Simulation summary

LaTiO [P4/nmm] was studied in DFT (LDA), where its net moment equals 0.00 μB per formula unit.
orthorhombic perovskite sodium tantalate [Pnma] was studied in PBE0, where its net moment equals 0.00 μB per formula unit.
Within DFT-HSE06, MgAlAsSe [R3m] is found to have a net moment of 0.00 μB per formula unit.
ReIr [P6̄m2] was studied in DFT-r2SCAN, where its net moment equals 0.00 μB per formula unit.
Within r2SCAN+rVV10, SrZrV2O8 [C2/m] is found to have a net moment of 0.00 μB per formula unit.
Within DFT-r2SCAN, D019 Ti₃Ga is found to have a net moment of 0.00 μB per formula unit.
Within PBEsol+U, YTiO₃ [R3̄c] (remark: another spin order may be lower) is found to have a net moment of 1.0 μB per formula unit.
Mn₄Zn₃GaPb₄ [Amm2] was studied in DFT-PBEsol (remark: not the ground state), where its net moment equals 9.03 μB per formula unit.
Within BEEF-vdW, Na3CrSiCO7 [P21/m] (remark: other calculations of this phase find no net moment) is found to have a net moment of 3.00 μB per formula unit.
Zr₃C₂Bi₂ [R3̄m] was studied in r2SCAN+D4, where its net moment equals 0.00 μB per formula unit.
Cs₂S₂O₇ (cesium pyrosulfate) [C2] was studied in DFT-r2SCAN, where its net moment equals 0.00 μB per formula unit.
TlBSe₂S [Cc] was studied in optB86b-vdW, where its net moment equals 0.00 μB per formula unit.
Na₂ScTiS₄ [P2/m] was studied in DFT-r2SCAN, where its net moment equals 0.00 μB per formula unit.
Within DFT-HSE06, NaAcO₂ [R3̄m] is found to have a net moment of 0.00 μB per formula unit.
Within r2SCAN+U, Fe₂OF₄ [Pmma] is found to have a net moment of 0.00 μB per formula unit.
cotunnite-type calcium fluoride was studied in r2SCAN+rVV10, where its net moment equals 0.00 μB per formula unit.
Within DFT-r2SCAN, RbTmO₂ [R3̄m] (remark: 4f moments left out) is found to have a net moment of 0.00 μB per formula unit.
Cu₁₁O₆ [P2₁/c] was studied in DFT-r2SCAN, where its net moment equals 0.00 μB per formula unit.
NaFeO2 [Pna21] was studied in revPBE (remark: in its own antiferromagnetic order), where its net moment equals 0.00 μB per formula unit.
SrCaFe₂O₅ [Pmc2₁] was studied in DFT-r2SCAN, where its net moment equals 0.00 μB per formula unit.
Within DFT-HSE06, Cu2Ga2Te3Se [C2] is found to have a net moment of 0.00 μB per formula unit.
Mn5Cr6VO16 [P1] was studied in PBE+U (remark: another spin order may be lower), where its net moment equals 5.99 μB per formula unit.
CrMn₃Te₈ [R3̄m] was studied in HSE03, where its net moment equals 11.91 μB per formula unit.
Within DFT-r2SCAN, V6Cr5Si [Immm] is found to have a net moment of 0.91 μB per formula unit.